Calculations on PtGeSe (space group Pca21) with r2SCAN+rVV10 yield a net magnetic moment of 0.00 μB/formula unit.

Calculations on NiLiSi2O6 (space group P21/c) with r2SCAN+U yield a net magnetic moment per formula unit of 1.0 μB.

With DFT (r2SCAN), we obtain for IrCo5Ti6 (space group Immm) a total magnetic moment per formula unit of 5.39 μB.

With DFT (r2SCAN), we obtain for NaPtSi (space group P213) a total spin moment of 0.00 μB per formula unit.

With r2SCAN+rVV10, we obtain for LiCr4Mo(CO)20(C2HNF2)3(CN)F2 (space group P1) (remark: the magnetic order is undecided) a net magnetic moment of 4.00 μB per formula unit.

Calculations on Ir2Fe2O7 (space group Fd-3m) with PBE+U (remark: another spin order may be lower) yield a net magnetic moment of 8.00 μB/formula unit.

Calculations on MnYC2 (space group Cmcm) with DFT (r2SCAN) yield a total magnetic moment per formula unit of 1.87 μB.

With DFT (r2SCAN), we obtain for Tl3VF7 (space group Cm) (remark: another spin order may be lower) a magnetic moment of 1.00 μB/formula unit.

Calculations on double perovskite lanthanum magnesium titanate with hybrid DFT (HSE06) yield a magnetic moment of 0.00 μB/formula unit.

With r2SCAN+D4, we obtain for GaNH2 (space group P-3m1) a magnetic moment of 0.00 μB/formula unit.

With PBEsol+SOC, we obtain for Zn2Mn2N (space group P4/mmm) (remark: doubtful; other calculations of this phase find no net moment) a net moment of 4.23 μB per formula unit.

Calculations on boron phosphate (space group I-43d) with DFT (r2SCAN) yield a total magnetic moment of 0.00 μB/formula unit.

With r2SCAN+rVV10, we obtain for Mo3InCuI8 (space group P-1) a magnetic moment of 0.00 μB per formula unit.

With r2SCAN+rVV10, we obtain for α-molybdenum trioxide (space group Pnma) a total magnetic moment of 0.00 μB/formula unit.

Calculations on RhSc2Y (space group Pnma) with DFT (r2SCAN) yield a net moment per formula unit of 0.57 μB.

With DFT (r2SCAN), we obtain for thallium gallium diselenide (space group I4/mcm) a total magnetic moment of 0.00 μB/formula unit.

With hybrid DFT (HSE06), we obtain for B1 rubidium iodide a net moment of 0.00 μB/formula unit.

With r2SCAN+rVV10, we obtain for Bi5NiSrLi3 (space group P4/nmm) a net magnetic moment of 0.00 μB/formula unit.

Calculations on Co2RhSc3 (space group P4/mmm) with DFT (PBEsol) yield a net moment of 0.36 μB/formula unit.

Calculations on W2Re2C (space group P-3m1) with DFT (r2SCAN) yield a net magnetic moment of 0.00 μB/formula unit.

With hybrid DFT (HSE06), we obtain for GaHgSbTe (space group Pmn21) a net moment per formula unit of 0.00 μB.

Calculations on Ga2GeO5 (space group Pnnm) with DFT (r2SCAN) yield a total spin moment of 0.00 μB/formula unit.

With DFT (PBEsol), we obtain for Pb6TlS7 (space group R-3) a total magnetic moment per formula unit of 0.00 μB.

With AM05, we obtain for manganese diboride (space group P6/mmm) (remark: not the ground state) a net magnetic moment of 1.81 μB/formula unit.